First-principles data

| Formula | Symmetry | System | Functional | Average in-plane stress (σ$_{xx}$ + σ$_{yy}$)/2 (tensile > 0) [GPa] |
|---|---|---|---|---|
| KO$_{3}$Ru | R$\bar{3}$ | +4.5% isotropic strain within the (0001) plane | r2SCAN | 11.94 |